DFT results

ZrAsTe (space group Immm) by Boltzmann equation in r2SCAN+rVV10 (remark: without scattering by electrons; metallic, and in good metals electrons carry most of the heat; the lattice part leaves out scattering by electrons, so may be too high) => ratio of the best direction's lattice thermal conductivity to the worst's at 300 K by the Boltzmann equation in r2SCAN 2.08, lattice thermal conductivity in its worst direction at 300 K by the Boltzmann equation in r2SCAN 7.35 W/(m K), mean lattice thermal conductivity at 300 K by the Boltzmann equation in r2SCAN 10.46 W/(m K)
Cu3In2GaSe6 (space group C2) by Boltzmann equation in r2SCAN => ratio of the best direction's lattice thermal conductivity to the worst's at 300 K by the Boltzmann equation in r2SCAN 1.07, lattice thermal conductivity in its worst direction at 300 K by the Boltzmann equation in r2SCAN 5.46 W/(m K), mean width of the phonons, as a share of their frequency, at 300 K by the Boltzmann equation in r2SCAN 2.80 %, mean lattice thermal conductivity in r2SCAN at 300 K 5.68 W/(m K)